{"compound": "trigonal Sc3Zr6C8", "space_group": "P-31m, No. 162", "method": "r²SCAN", "remark": "the magnetic order is undecided", "magnetic moment per formula unit [μB]": 0.91}